DFT results

Compound, Symmetry, Case, Functional, Remark, Lowest optical phonon frequency at Γ (imaginary shown as negative) [cm⁻¹]
VS2, "R3m, no. 160", -, rVV10, -, 197.1
InAl3Ga3P4Sb3, Cm, -, r²SCAN, -, 39.90
NbGaO4, "C2/m, no. 12", -, HSE, -, 111.8
TlSbF4, "C2, no. 5", (001) in-plane biaxial strain of -2%, GGA-PBEsol, doubtful: it relaxed to a cell whose proportions differ from the given one's by over 8%, 40.44